DFT results

SrAg2Te2 [Pnma] | r2SCAN+rVV10 shifted to the HSE06 gap | n∞ 2.99 | electronic part of the relative permittivity (εel) 8.96 | n at 589 nm 3.53 | long-wavelength refractive-index anisotropy 0.128 | double refraction for 589 nm light 0.922 | direct absorption edge (α = 1 μm⁻¹) 1.49 eV
K4GeSiSe6 [P1] | r2SCAN+rVV10 shifted to the HSE06 gap | n∞ 2.09 | electronic part of the relative permittivity (εel) 4.35 | n at 589 nm 2.19 | long-wavelength refractive-index anisotropy 0.116 | double refraction for 589 nm light 0.133 | Abbe no. 13
MgGa2F6 [C2/c] | r2SCAN shifted to the HSE06 gap | n∞ 1.50 | electronic part of the relative permittivity (εel) 2.24 | n at 589 nm 1.51 | long-wavelength refractive-index anisotropy 0.028 | double refraction for 589 nm light 0.034 | Abbe no. 40
K2MgS2 [Ibam] | r2SCAN+rVV10 shifted to the HSE06 gap | n∞ 1.84 | electronic part of the relative permittivity (εel) 3.40 | n at 589 nm 1.90 | long-wavelength refractive-index anisotropy 0.028 | double refraction for 589 nm light 0.033 | Abbe no. 22
Rb3Pa3UN8 [R-3m] | r2SCAN shifted to the HSE06 gap | n∞ 2.31 | electronic part of the relative permittivity (εel) 5.36 | n at 589 nm 2.43 | long-wavelength refractive-index anisotropy 0.415 | double refraction for 589 nm light 0.487 | Abbe no. 15
Tm2GeI2 [R-3m] | r2SCAN+rVV10 shifted to the HSE06 gap | n∞ 3.27 | electronic part of the relative permittivity (εel) 10.7 | n at 589 nm 2.81 | long-wavelength refractive-index anisotropy 0.742 | double refraction for 589 nm light 0.463 | direct absorption edge (α = 1 μm⁻¹) 1.05 eV
RaFeOsO6 [P312] | r2SCAN+U shifted to the HSE06 gap | n∞ 2.31 | electronic part of the relative permittivity (εel) 5.35 | n at 589 nm 2.54 | long-wavelength refractive-index anisotropy 0.088 | double refraction for 589 nm light 0.121 | direct absorption edge (α = 1 μm⁻¹) 1.32 eV
Cs5BiO4F2 [Amm2] | r2SCAN+rVV10 shifted to the HSE06 gap | n∞ 1.70 | electronic part of the relative permittivity (εel) 2.88 | n at 589 nm 1.74 | long-wavelength refractive-index anisotropy 0.007 | double refraction for 589 nm light 0.009 | Abbe no. 23
FrRbAt2 [R-3m] | r2SCAN shifted to the HSE06 gap + SOC | n∞ 1.80 | electronic part of the relative permittivity (εel) 3.23 | n at 589 nm 1.88 | long-wavelength refractive-index anisotropy 0.006 | double refraction for 589 nm light 0.009 | Abbe no. 12
NaMgF3 [Pnma] | r2SCAN shifted to the HSE06 gap | n∞ 1.36 | electronic part of the relative permittivity (εel) 1.84 | n at 589 nm 1.36 | long-wavelength refractive-index anisotropy 0.001 | double refraction for 589 nm light 0.001 | Abbe no. 120; vs experiment: refractive index = 1.364 (orthorhombic perovskite (neighborite), at 589 nm), size of the birefringence = 0.003 (neighborite, at 589 nm)
Nb3SeI3Cl4 [P3m1] | r2SCAN+rVV10 shifted to the HSE06 gap | n∞ 2.75 | electronic part of the relative permittivity (εel) 7.56 | n at 589 nm 2.91 | long-wavelength refractive-index anisotropy 0.531 | double refraction for 589 nm light 0.283 | direct absorption edge (α = 1 μm⁻¹) 1.65 eV
NaU(SO4)2·H2O [P3_221] | r2SCAN+U shifted to the HSE06 gap | n∞ 1.65 | electronic part of the relative permittivity (εel) 2.72 | n at 589 nm 1.67 | long-wavelength refractive-index anisotropy 0.021 | double refraction for 589 nm light 0.019 | Abbe no. 42